Simulation summary

According to r²SCAN, H at an interstitial site in Mn5Si3-type Si3Zr5 in P63/mcm has a H–host binding energy for a single guest atom of 0.57 eV, a volume occupied by a single inserted H atom of -0.9 Å³ and a change in total magnetic moment of the cell on adding one H atom of 0.00 μB.

At the r²SCAN level, interstitial H in ZrTa2C3 in Immm shows a H–host binding energy for a single guest atom of -1.66 eV, a volume occupied by a single inserted H atom of 3.3 Å³ and a change in total magnetic moment of the cell on adding one H atom of 0.00 μB.

At the r²SCAN level, H at an interstitial site in BCoW in Pnma shows a H–host binding energy for a single guest atom of -1.00 eV, a volume occupied by a single inserted H atom of 2.2 Å³ and a change in total magnetic moment of the cell on adding one H atom of 0.00 μB.

At the r²SCAN+U level, H at an interstitial site in perovskite O3SmV (remark: 4f moments left out) shows a H–host binding energy for a single guest atom of -1.57 eV, a volume occupied by a single inserted H atom of 6.1 Å³ and a change in total magnetic moment of the cell on adding one H atom of 1 μB.